Simulation summary

Within r2SCAN+rVV10, Fm-3m ScSe(100) on Fm-3m LaN(100) is found to have a shortest nearest-neighbor distance across the interface of 2.02 Å and a potential step due to the interface dipole of 1.20 eV.
Within r2SCAN+rVV10, a film of HgIn (01-12) (R-3m) on AlAsO$_4$ (01-12) (P3$_1$21) is found to have a shortest nearest-neighbor distance across the interface of 2.17 Å and a potential step due to the interface dipole of -2.10 eV.